Simulation summary

compound & symmetry & case & theory & result \\
\hline
Ca5AgO6 & C2/m & - & r²SCAN & modulus of rigidity (G) 63.4 GPa; elastic modulus (E) 161 GPa; Poisson coefficient 0.27; density 4.11 g/cm³; bulk modulus B 113 GPa; elastic anisotropy (universal index) 0.09 \\
Cu1 Ge1 In1 S4 & No. 82 & - & r²SCAN & root-mean-square displacement of copper along the c axis at 298 K 0.127 Å; rms vibrational amplitude of copper in a direction perpendicular to c at 298 K 0.131 Å; root-mean-square displacement of indium along the c axis at 298 K 0.114 Å; rms vibrational amplitude of indium in a direction perpendicular to c at 298 K 0.103 Å; root-mean-square displacement of germanium along the c axis at 298 K 0.091 Å; rms vibrational amplitude of germanium in a direction perpendicular to c at 298 K 0.101 Å \\
CsPuGeSe4 & P-1 & - & r2SCAN+rVV10 & Pu-projected spin moment magnitude from a calculation with spin-orbit coupling 4.68 Bohr magnetons; total spin mag. moment incl. SO coupling 4.85 μB per formula unit \\
ordered AlP$_{0.75}$As$_{0.25}$ & No. 115 & (001) plane strained biaxially by +1% & PBEsol on HSE06 bands+SOC & 300 K electron mobility averaged within the strain plane 574.8 cm²/(V s) \\